Task: estimate the HSE06 result for ZrY2O3 (I4/mmm, tetragonal).
Answer: lowest zone-centre optic mode frequency (negative when imaginary) 112.2 1/cm

Q: What does r²SCAN shifted to the HSE06 gap + spin-orbit coupling give for BiCdSrF (P4/nmm, tetragonal)?
A: The n_∞ is 3.39, the ion-clamped dielectric constant is 11.5, the refractive index at 589 nm is 3.94, the long-wavelength Δn is 0.429, the refractive-index anisotropy at 589 nm is 0.529 and the direct absorption edge (α = 1 μm⁻¹) is 0.62 eV.

Q: What does r²SCAN+U+rVV10 give for Co2AgRb3Cl8 (P-3m1, trigonal)?
A: The largest sphere-integrated spin magnetisation is 2.55 μ_B.

Task: estimate the r2SCAN result for SnBeCu2Te4 (I-4, tetragonal).
Answer: explicit (electron-phonon) part of the temperature derivative of the energy gap at room temperature -0.13 meV/K, fixed-lattice el-ph contribution to ΔE_g(ZPR) -19 meV and electron-phonon renormalization of the band gap at room temperature (fixed lattice) -50 meV